LuZnGaO4 (P2/m), temperature: 600, bands: hse06, carriers: holes, doping: 19
functional: AMSET without the carriers' screening of phonons (r2SCAN's bands fitted to HSE06's, with spin-orbit coupling)
thermoelectric power from AMSET for 10¹⁹ holes/cm³ at 600 K: 558 μV/K
AMSET power factor S²σ at optimal hole doping at 600 K: 2.7 μW/(cm K²)
AMSET best-axis power factor S²σ at optimal hole doping at 600 K: 4.1 μW/(cm K²)
p-type power factor anisotropy at 600 K (AMSET, best-axis peak over worst-axis value at the same doping): 2.3
dimensionless figure of merit at 600 K, optimized over hole concentration, for an assumed phonon thermal conductivity: 0.15